Calculations on V2Ru3Ir3 (R-3m, no. 166) with HSE12s yield a volume of the conventional unit cell (hexagonal axes) of 318.4 Å³ and a number of formula units Z of 3.

With r²SCAN, we obtain for YAgSn2S4 (P2/m, no. 10) a volume of the conventional unit cell (Z = 1) of 185.0 Å³ and a volume per atom of 23.13 Å³.

Calculations on NaCaNi2F7 (Imma) with r²SCAN+U yield a unit cell volume (Z = 4) of 540.3 Å³ and a volume per atom of 12.28 Å³.

With SevenNet-l3i5 (machine-learned potential), we obtain for Y6Mg3ZnGa2 (Cm, no. 8) a cell volume V (24 atoms) of 594.5 Å³ and a volume per atom of 24.77 Å³.

With vdW-DF-cx, we obtain for ZrS2 (P-3m1, no. 164) a unit cell volume of 66.24 Å³ and a number of atoms in the cell of 3.

With r²SCAN+rVV10, we obtain for GdMgAu2 (I4/mmm, no. 139) a unit cell volume (Z = 4) of 331.4 Å³.

With r²SCAN, we obtain for Ga4Bi3As (R3m, no. 160) a unit cell volume (hexagonal axes, 24 atoms) of 711.7 Å³.

With r²SCAN+U, we obtain for Cu2Co3MnO8 (P4_332, no. 212) a conventional cell volume (Z = 4) of 531.4 Å³.

Calculations on LuPdTe (F-43m, no. 216) with r²SCAN+rVV10 yield a unit cell volume (12 atoms) of 277.9 Å³ and a volume per atom of 23.16 Å³.

With GGA-PBEsol, we obtain for Cs2KRbS6 (Cm, no. 8) a unit-cell volume of 605.4 Å³, a number of formula units Z of 2 and a volume per atom of 30.27 Å³.

With r²SCAN, we obtain for Mn2GaC (P6_3/mmc, no. 194) a volume of the conventional unit cell of 180.8 Å³ and a number of atoms in the cell of 16.

Calculations on Zn3F7 (I-4m2) with r²SCAN+rVV10 yield a cell volume (Z = 2) of 261.4 Å³.

With GGA-PBEsol, we obtain for CoPtNi (Imm2, no. 44) a unit cell volume (6 atoms) of 72.63 Å³ and a volume per atom of 12.11 Å³.

Calculations on YScSe3 (Pnma, no. 62) with r²SCAN+rVV10 yield a cell volume V (20 atoms) of 479.2 Å³ and a volume per atom of 23.96 Å³.

Calculations on CaMgBiI (R-3m, no. 166) with r²SCAN+D3(BJ) yield a cell volume (hexagonal axes, 24 atoms) of 817.3 Å³ and a volume per atom of 34.06 Å³.

Calculations on In2GaSb3 (C222_1, no. 20) with GGA-PBE yield a conventional cell volume of 821.5 Å³ and a number of atoms in the cell of 24.